DFT results

KPO3 (space group Pnma) | r2SCAN | energy separation between the two highest valence bands: 0.00 eV
CsC2AsH6Se2 (space group C2/c) | r2SCAN | energy separation between the two highest valence bands: 0.04 eV